First-principles data

AlSc6N7 in No. 12 by SevenNet-0 (machine-learned potential) -> volume of the unit cell (28 atoms) 309.3 Å³
SnAgYSr in No. 216 by DFT (r2SCAN) -> cell volume V (16 atoms) 445.8 Å³
Bi2SrTe4 in No. 166 by r2SCAN+rVV10 -> cell volume (hexagonal axes) 762.1 Å³, number of formula units Z 3
ScGeTe4 in Cmc21 by r2SCAN+D4 -> cell volume V (Z = 4) 722.2 Å³
GaNi2Ti in No. 123 by DFT (LDA) -> volume of the unit cell (4 atoms) 48.80 Å³
CuHgSI in Pna21 by DFT (r2SCAN) -> volume of the conventional unit cell (16 atoms) 424.3 Å³, volume per atom 26.52 Å³
Ag2NbV2S6 in P-1 by DFT (r2SCAN) -> cell volume V 217.6 Å³, number of atoms in the cell 11, volume per atom 19.78 Å³
CdPbSn4Se6 in No. 12 by MACE-MPA-0 (machine-learned potential) -> volume of the unit cell 658.0 Å³, number of atoms in the cell 24, volume per atom 27.42 Å³
PdCo2Sc3 in No. 123 by DFT-PBEsol -> volume of the conventional unit cell (6 atoms) 92.98 Å³, volume per atom 15.50 Å³
ScLuSe2 in No. 123 by PET-OMat-S (machine-learned potential) -> unit cell volume (4 atoms) 86.30 Å³, volume per atom 21.57 Å³
Co2MgCd3O6 in No. 157 by r2SCAN+rVV10 (remark: not the ground state) -> volume of the unit cell 165.3 Å³, number of formula units Z 1
bcc Ag by PET-OMat-S (machine-learned potential) -> cell volume (2 atoms) 35.81 Å³
ZnGeN2 in No. 160 by DFT-PBEsol -> unit cell volume (hexagonal axes) 138.3 Å³, number of formula units Z 3
CuIrLi in No. 12 by DFT (r2SCAN) -> unit cell volume 151.1 Å³, number of formula units Z 4, volume per atom 12.59 Å³
HgCu2GeS2Te2 in No. 42 by MACE-MPA-0 (machine-learned potential) -> conventional cell volume (Z = 4) 803.0 Å³
ZnHfB2O6 in No. 148 by DFT (r2SCAN) -> volume of the unit cell (hexagonal axes) 294.9 Å³, number of atoms in the cell 30